We ran DFT (r2SCAN) on Hg3Cd2ZnTe6 (P3m1) and found that its unit cell volume (12 atoms) is 410.6 Å³.
When pyrochlore NaSbO3 is calculated with DFT (r2SCAN), the unit cell volume (80 atoms) is 1080 Å³.
When MnPr2BaS5 (I4/mcm) is calculated with DFT (r2SCAN), the unit cell volume (36 atoms) is 875.2 Å³ and the volume per atom is 24.31 Å³.
When Sn6Mn6Zr (P6/mmm) is calculated with DFT-PBE, the unit cell volume (Z = 1) is 226.3 Å³.
We ran hybrid DFT (HSE06) on charge-disproportionated FeCaO3 and found that its unit cell volume is 211.8 Å³ and its number of atoms in the cell is 20.
We ran DFT (r2SCAN) on AlMo3O6 (R32) and found that its unit cell volume (hexagonal axes, Z = 24) is 2400 Å³.
We ran PET-MAD-S 1.6 (machine-learned potential) on AlLuMgO4 (Imma) and found that its unit cell volume is 319.9 Å³ and its number of atoms in the cell is 28.
We ran PET-OMat-S (machine-learned potential) on SnV2 (I4/mmm) and found that its unit cell volume is 95.79 Å³ and its number of atoms in the cell is 6.